DFT results

Within r²SCAN, GeRu2Ti [P4/mmm] (remark: doubtful: the result may have an error that comes from the set-up or the analysis) is found to have an isobaric heat capacity at 300 K of 92.92 J/(mol K) and an entropy at 298.15 K of 109.72 J/(mol K).
Within GGA-PBEsol, B5N4Sb [I-4] is found to have an isobaric heat capacity at 300 K of 128.1 J/(mol K), an entropy at 298.15 K of 79.31 J/(mol K), a direction-averaged n(0) of 2.713 and a linear birefringence (e-ray index minus o-ray index) of -0.089.
Within GGA-PBEsol, Ba3SSe2 [P-3m1] is found to have an isobaric heat capacity at 300 K of 148.56 J/(mol K), an entropy at 298.15 K of 262.44 J/(mol K), a direction-averaged n(0) of 2.312 and a linear birefringence (e-ray index minus o-ray index) of -0.002.
InS2Y [R-3m] was studied in GGA-PBEsol, where its isobaric heat capacity at 300 K equals 97.92 J/(mol K), its entropy at 298.15 K equals 152.48 J/(mol K) and its direction-averaged n(0) equals 2.982.
CaSe3Sr2 [P-3m1] was studied in GGA-PBEsol, where its isobaric heat capacity at 300 K equals 147.42 J/(mol K), its entropy at 298.15 K equals 233.40 J/(mol K), its direction-averaged n(0) equals 2.359 and its linear birefringence (e-ray index minus o-ray index) equals 0.004.
Within GGA-PBEsol, BaLi2P2Sr [Imm2] is found to have an isobaric heat capacity at 300 K of 137.40 J/(mol K) and an entropy at 298.15 K of 186.84 J/(mol K).
Ca2Se3Sr [P-3m1] was studied in GGA-PBEsol, where its isobaric heat capacity at 300 K equals 146.46 J/(mol K), its entropy at 298.15 K equals 221.76 J/(mol K), its direction-averaged n(0) equals 2.390 and its linear birefringence (e-ray index minus o-ray index) equals 0.004.